DFT results

cubic Ba₄SO₃ (#215) by r2SCAN -> cell volume (8 atoms) 235.0 Å³
monoclinic PtZrS₄ (#12) by HSE06+D3 -> unit cell volume (Z = 8) 1033 Å³
hexagonal Cu₂Sr (#191) by PBE -> unit cell volume (3 atoms) 67.77 Å³
cubic manganic fluoride (#221) by PBEsol -> unit cell volume 55.67 Å³, number of formula units Z 1, volume per atom 13.92 Å³